Simulation summary

When Sc4P3Se (space group I4/mmm, #139) is calculated with r²SCAN, the density is 3.818 g/cm³, the mean distance to the nearest neighbour is 2.642 Å, the lattice constant a is 5.347 Å, the lattice constant c is 10.70 Å and the mean distance from the Sc site to its 6 nearest neighbours is 2.675 Å. We ran r²SCAN on nickel iron oxide (Ni3Fe3O8) (space group R-3m, #166) and found that its density is 5.58 g/cm³, its energy above competing phases is 2 meV/atom, its cohesive energy is 5.09 eV/atom and its states at Fermi level is 0.30 per eV per atom. When tin vanadium oxide (SnV2O5) (space group Cmcm, #63) is calculated with r²SCAN+U, the density is 5.10 g/cm³ and the energy above competing phases is 40 meV/atom. When the Pu-Rh compound PuRh3 (space group Pm-3m, #221) (+3% biaxial strain parallel to (110)) is calculated with r²SCAN, the density is 14.19 g/cm³, the mean distance to the nearest neighbour is 2.736 Å, the shortest distance from Pu to its first shell of neighbours is 2.736 Å, the longest distance from Pu to its first shell of neighbours is 2.891 Å and the strain normal to the (110) plane is -2.508 %. When non-crystalline Si–Sb–Se (10 at.% Si, 18 at.% Sb and 72 at.% Se) is calculated with a learned potential (remark: the network and its density may be an artifact of the potential), the density is 4.389 g/cm³ and the number density is 32.397 atoms/nm³. When ordered FeGa0.2Al0.8 (space group P4/mmm, #123) is calculated with r²SCAN, the density is 5.93 g/cm³, the energy above competing phases is 2 meV/atom, the cohesive energy is 4.28 eV/atom and the states at Fermi level is 0.21 per eV per atom. When amorphous Ge50Si20Se30 is calculated with r²SCAN+rVV10 (remark: a learned potential made the glass), the density is 4.47 g/cm³. When lanthanum iron silicide (LaFe4Si2) (space group R-3m, #166) is calculated with r²SCAN, the density is 6.33 g/cm³, the energy above competing phases is 7 meV/atom, the cohesive energy is 4.94 eV/atom and the states at Fermi level is 0.61 per eV per atom. When Rh4Si3As (space group Cmc21, #36) is calculated with r²SCAN, the density is 8.32 g/cm³, the energy above competing phases is 9 meV/atom, the cohesive energy is 5.60 eV/atom and the states at Fermi level is 0.18 per eV per atom. When tin aluminum carbide (SnAl2C) (space group R-3m, #166) is calculated with r²SCAN, the density is 4.748 g/cm³, the mean distance to the nearest neighbour is 2.239 Å, the lattice constant a is 3.191 Å, the lattice constant c is 21.98 Å and the mean distance from the Sn site to its 2 nearest neighbours is 2.653 Å. We ran r²SCAN+rVV10 on ordered Cd0.5Zn0.5SnAs2 (space group I-4, #82) and found that its density is 5.61 g/cm³, its energy above competing phases is 6 meV/atom and its cohesive energy is 2.98 eV/atom. We ran r²SCAN+rVV10 on vanadium gallium antimonide (VGa3Sb4) (space group P-43m, #215) and found that its density is 5.38 g/cm³, its energy above competing phases is 181 meV/atom and its cohesive energy is 3.19 eV/atom. When the Ni-In-Ga-Sn compound Ni9In6Ga2Sn (space group P6/mmm, #191) is calculated with r²SCAN, the density is 8.31 g/cm³, the energy above competing phases is 28 meV/atom, the cohesive energy is 3.86 eV/atom and the states at Fermi level is 0.44 per eV per atom. We ran r²SCAN on LaAu11Al (space group C2/m) and found that its density is 15.68 g/cm³, its energy above competing phases is 13 meV/atom, its cohesive energy is 3.78 eV/atom and its states at Fermi level is 0.29 per eV per atom. We ran r²SCAN+rVV10 on CaTaO2N (space group Pmc21) and found that its density is 7.29 g/cm³, its energy above competing phases is -3 meV/atom and its cohesive energy is 6.94 eV/atom. We ran r²SCAN+rVV10 on amorphous Zr33Si31Ti19Hf17 oxide (remark: a learned potential made the glass) and found that its density is 4.86 g/cm³.